Calculations on HfTi₂C (space group Cmmm, no. 65) with DFT-PBEsol yield a density of states N(E) averaged over approximately E_F ± 0.2 eV of 0.793 states/eV per atom, a mean Fermi velocity ⟨v_F⟩ of 2.851 10⁵ m/s, a Voigt–Reuss–Hill shear modulus of 72.11 GPa, a modulus of elasticity (Hill average) of 184.1 GPa, a Hill-averaged Poisson ratio of 0.276 and a polycrystalline P-wave velocity of 5.457 km s⁻¹. With optB88-vdW, we obtain for Ba₂ZnAgN (space group P4/mmm, no. 123) a density of states N(E) averaged over approximately E_F ± 0.2 eV of 0.615 states/eV per atom. Calculations on A7 P (space group R-3m) (-0.5% uniaxial strain along [1-100]) with DFT (LDA) yield a density of states N(E) averaged over approximately E_F ± 0.2 eV of 0.188 states/eV per atom and a mean Fermi velocity ⟨v_F⟩ of 6.334 10⁵ m/s. With DFT-HSE06, we obtain for a (110) slab of Zr₂PdAl (space group P4/mmm, no. 123) (4.2 Å thick film) a density of states N(E) averaged over approximately E_F ± 0.2 eV of 0.907 states/eV per atom. With r2SCAN+SOC, we obtain for La3AuN3 (space group P4/mmm) a density of states N(E) averaged over approximately E_F ± 0.2 eV of 0.250 states/eV per atom. With vdW-DF3-opt2, we obtain for Y₂RhSi (space group Amm2, no. 38) a density of states N(E) averaged over approximately E_F ± 0.2 eV of 0.709 states/eV per atom and a mean Fermi velocity ⟨v_F⟩ of 3.013 10⁵ m/s. Calculations on Mo₃Ru₂Ni (space group P6̄m2, no. 187) with vdW-DF-cx yield a density of states N(E) averaged over approximately E_F ± 0.2 eV of 0.869 states/eV per atom. Calculations on In3NAs2 (space group P3m1) with WC yield a density of states N(E) averaged over approximately E_F ± 0.2 eV of 0.131 states/eV per atom.